DFT results

compound & space group & theory & result \\
\hline
In1 Ni4 Zn3 & #166 & r2SCAN & orbital-resolved DOS at E$_F$ for Ni 3d (eV⁻¹ per Ni atom) 0.76; orbital-resolved DOS at E$_F$ for Zn 3d (eV⁻¹ per Zn atom) 0.012; orbital-resolved DOS at E$_F$ for In 5s (eV⁻¹ per In atom) 0.057; orbital-resolved DOS at E$_F$ for In 5p (eV⁻¹ per In atom) 0.50 \\
Al9 Co4 Hf11 & #65 & r2SCAN & orbital-resolved DOS at E$_F$ for Hf 5d (eV⁻¹ per Hf atom) 0.53; orbital-resolved DOS at E$_F$ for Co 3d (eV⁻¹ per Co atom) 0.35; orbital-resolved DOS at E$_F$ for Al 3p (eV⁻¹ per Al atom) 0.15 \\
Ca4 H12 Rh3 & #229 & r2SCAN & orbital-resolved DOS at E$_F$ for Ca 3d (eV⁻¹ per Ca atom) 0.17; orbital-resolved DOS at E$_F$ for Rh 4d (eV⁻¹ per Rh atom) 0.37; orbital-resolved DOS at E$_F$ for H 1s (eV⁻¹ per H atom) 0.038 \\
Hf4WIn3 & P4/mmm & r2SCAN & orbital-resolved DOS at E$_F$ for Hf 5d (eV⁻¹ per Hf atom) 0.96; orbital-resolved DOS at E$_F$ for W 5d (eV⁻¹ per W atom) 0.63; orbital-resolved DOS at E$_F$ for In 5s (eV⁻¹ per In atom) 0.042; orbital-resolved DOS at E$_F$ for In 5p (eV⁻¹ per In atom) 0.25 \\
IrPtBi4 & P2/m & r²SCAN+rVV10 & orbital-resolved DOS at E$_F$ for Ir 5d (eV⁻¹ per Ir atom) 0.56; orbital-resolved DOS at E$_F$ for Pt 5d (eV⁻¹ per Pt atom) 0.23; orbital-resolved DOS at E$_F$ for Bi 6s (eV⁻¹ per Bi atom) 0.041; orbital-resolved DOS at E$_F$ for Bi 6p (eV⁻¹ per Bi atom) 0.62 \\
Mg2 Rh1 Si3 & #194 & r2SCAN & orbital-resolved DOS at E$_F$ for Rh 4d (eV⁻¹ per Rh atom) 0.34; orbital-resolved DOS at E$_F$ for Si 3p (eV⁻¹ per Si atom) 0.15 \\
Ni1 Te5 V2 & #63 & r²SCAN+rVV10 & orbital-resolved DOS at E$_F$ for Ni 3d (eV⁻¹ per Ni atom) 0.86; orbital-resolved DOS at E$_F$ for V 3d (eV⁻¹ per V atom) 1.32; orbital-resolved DOS at E$_F$ for Te 5s (eV⁻¹ per Te atom) 0.006; orbital-resolved DOS at E$_F$ for Te 5p (eV⁻¹ per Te atom) 0.35 \\
CaBiRhO6 & P-31c & r2SCAN & orbital-resolved DOS at E$_F$ for Ca 3d (eV⁻¹ per Ca atom) 0.029; orbital-resolved DOS at E$_F$ for Bi 6s (eV⁻¹ per Bi atom) 0.032; orbital-resolved DOS at E$_F$ for Bi 6p (eV⁻¹ per Bi atom) 0.030; orbital-resolved DOS at E$_F$ for Rh 4d (eV⁻¹ per Rh atom) 0.89; orbital-resolved DOS at E$_F$ for O 2p (eV⁻¹ per O atom) 0.17 \\
La2 Pa1 Rb3 Se6 & #12 & r²SCAN+rVV10 & orbital-resolved DOS at E$_F$ for La 5d (eV⁻¹ per La atom) 0.80; orbital-resolved DOS at E$_F$ for La 4f (eV⁻¹ per La atom) 0.085; orbital-resolved DOS at E$_F$ for Pa 6d (eV⁻¹ per Pa atom) 0.52; orbital-resolved DOS at E$_F$ for Pa 5f (eV⁻¹ per Pa atom) 2.79; orbital-resolved DOS at E$_F$ for Se 4p (eV⁻¹ per Se atom) 0.057 \\
Al3 Sb3 Zr10 & #189 & r2SCAN & orbital-resolved DOS at E$_F$ for Zr 4d (eV⁻¹ per Zr atom) 0.63; orbital-resolved DOS at E$_F$ for Al 3p (eV⁻¹ per Al atom) 0.11; orbital-resolved DOS at E$_F$ for Sb 5s (eV⁻¹ per Sb atom) 0.004; orbital-resolved DOS at E$_F$ for Sb 5p (eV⁻¹ per Sb atom) 0.063 \\
Au1 Ir1 Nb2 & #123 & r2SCAN & orbital-resolved DOS at E$_F$ for Nb 4d (eV⁻¹ per Nb atom) 0.90; orbital-resolved DOS at E$_F$ for Ir 5d (eV⁻¹ per Ir atom) 0.33; orbital-resolved DOS at E$_F$ for Au 5d (eV⁻¹ per Au atom) 0.13 \\
PrGa2Al2 & I4/mmm & r2SCAN & orbital-resolved DOS at E$_F$ for Pr 5d (eV⁻¹ per Pr atom) 0.69; orbital-resolved DOS at E$_F$ for Ga 4s (eV⁻¹ per Ga atom) 0.099; orbital-resolved DOS at E$_F$ for Ga 4p (eV⁻¹ per Ga atom) 0.32; orbital-resolved DOS at E$_F$ for Al 3p (eV⁻¹ per Al atom) 0.15 \\
CuMnTe2 & P-4m2 & r²SCAN+rVV10 & orbital-resolved DOS at E$_F$ for Cu 3d (eV⁻¹ per Cu atom) 0.29; orbital-resolved DOS at E$_F$ for Mn 3d (eV⁻¹ per Mn atom) 0.13; orbital-resolved DOS at E$_F$ for Te 5s (eV⁻¹ per Te atom) 0.007; orbital-resolved DOS at E$_F$ for Te 5p (eV⁻¹ per Te atom) 0.50 \\
Pt2 Sb1 Te3 & #164 & r²SCAN+rVV10 & orbital-resolved DOS at E$_F$ for Pt 5d (eV⁻¹ per Pt atom) 0.13; orbital-resolved DOS at E$_F$ for Sb 5s (eV⁻¹ per Sb atom) 0.024; orbital-resolved DOS at E$_F$ for Sb 5p (eV⁻¹ per Sb atom) 0.67; orbital-resolved DOS at E$_F$ for Te 5s (eV⁻¹ per Te atom) 0.019; orbital-resolved DOS at E$_F$ for Te 5p (eV⁻¹ per Te atom) 0.26 \\
Mg1 Sc2 Zn3 & #164 & r2SCAN & orbital-resolved DOS at E$_F$ for Sc 3d (eV⁻¹ per Sc atom) 1.11; orbital-resolved DOS at E$_F$ for Zn 3d (eV⁻¹ per Zn atom) 0.013 \\
C2 Sc2 V1 & #15 & r2SCAN & orbital-resolved DOS at E$_F$ for Sc 3d (eV⁻¹ per Sc atom) 0.56; orbital-resolved DOS at E$_F$ for V 3d (eV⁻¹ per V atom) 0.74; orbital-resolved DOS at E$_F$ for C 2p (eV⁻¹ per C atom) 0.079 \\